DFT results

When Mg₄STe₃ (Pmn2₁) is calculated with r2SCAN+rVV10 and r2SCAN, the strongest Raman line is 300 cm-1, the strongest Raman line percent of area is 56, the strongest Raman line efficiency is 160 ×10⁻⁹ per cm per sr, the total Raman efficiency is 280 ×10⁻⁹ per cm per sr and the mean electronic permittivity is 4.77.
We ran r2SCAN on Ca₃MoN₄ (Pmn2₁) and found that its strongest Raman line is 850 cm-1, its strongest Raman line percent of area is 18, its strongest Raman line efficiency is 220 ×10⁻⁹ per cm per sr, its total Raman efficiency is 1200 ×10⁻⁹ per cm per sr and its mean electronic permittivity is 4.97.